First-principles data

r2SCAN+rVV10 predicts that Y2MnTe7 (Cmcm) (wavelength: 633, thickness: 10) has an a* (+ red, − green) of 27, a CIE 1976 colour parameter b* of -1, a chroma C* of 27, a solar-weighted absorptance of a planar surface of 46 %, a visible light transmission (VLT) at 10 nm film thickness of 71 % and a width of the hyperbolic energy window of 1.78 eV.